Computed values

trigonal Hg3Zn3SSe5 in #156 by PBEsol → polycrystalline shear modulus in the Voigt-Reuss-Hill approximation 18.85 GPa, E_VRH 50.97 GPa, elastic tensor component C11 79.59 GPa, elastic tensor component C12 45.13 GPa, elastic tensor component C13 40.66 GPa, elastic tensor component C33 108.6 GPa
monoclinic Sc3GaAl2N6 in #8 by PET-MAD-S 1.6 (machine-learned potential) → polycrystalline shear modulus in the Voigt-Reuss-Hill approximation 69.86 GPa, E_VRH 182.5 GPa, νH 0.306
hexagonal V2MoCrN4 in #187 by MACE-MPA-0 (machine-learned potential) → polycrystalline shear modulus in the Voigt-Reuss-Hill approximation 117.8 GPa, E_VRH 310.2 GPa, elastic tensor component C11 437.5 GPa, elastic tensor component C12 188.9 GPa, elastic tensor component C13 198.5 GPa, elastic tensor component C33 486.1 GPa
alpha′-Ga2S3 in #9 by r2SCAN → polycrystalline shear modulus in the Voigt-Reuss-Hill approximation 27.01 GPa, E_VRH 65.54 GPa, νH 0.213, longitudinal wave velocity of the polycrystalline aggregate 4.553 km/s, isotropic aggregate VS 2.749 km/s, Debye temperature from elastic constants 323.5 K
monoclinic La3Al15Zr5O37 in #9 by MACE-MPA-0 (machine-learned potential) → polycrystalline shear modulus in the Voigt-Reuss-Hill approximation 58.51 GPa, E_VRH 151.4 GPa, νH 0.293, longitudinal wave velocity of the polycrystalline aggregate 6.674 km/s, isotropic aggregate VS 3.608 km/s, Debye temperature from elastic constants 531.0 K
rhombohedral NbTiCo10 in #148 by SevenNet-l3i5 (machine-learned potential) → polycrystalline shear modulus in the Voigt-Reuss-Hill approximation 51.62 GPa, E_VRH 139.5 GPa, elastic tensor component C11 225.2 GPa, elastic tensor component C12 155.8 GPa, elastic tensor component C13 88.52 GPa, elastic tensor component C33 292.4 GPa
monoclinic HfTi7Ta4Fe4 in #12 by MACE-MPA-0 (machine-learned potential) → polycrystalline shear modulus in the Voigt-Reuss-Hill approximation 48.35 GPa, E_VRH 131.7 GPa, maximum phonon frequency at Γ (simulation cell) 245.6 cm^-1, mixing energy relative to Ti2TaFe and Hf2TaFe in the I4/mmm structure 12.18 meV/atom, νH 0.362, longitudinal wave velocity of the polycrystalline aggregate 4.834 km/s
tetragonal Mg4Zn2GeO8 in #139 by rigid-ion Morse (force field) → polycrystalline shear modulus in the Voigt-Reuss-Hill approximation 87.89 GPa, E_VRH 220.9 GPa, maximum phonon frequency at Γ (simulation cell) 811.5 cm^-1, mixing energy relative to Mg6GeO8 and Zn6GeO8 in the Fm-3m structure 2.143 meV/atom, νH 0.257, longitudinal wave velocity of the polycrystalline aggregate 7.522 km/s